[DFT (r2SCAN)] Li4Bi4Se3S (space group Cm): S–neighbour distance averaged over the 5 closest atoms = 2.503 Å, Se–neighbour distance averaged over the 5 closest atoms = 2.614 Å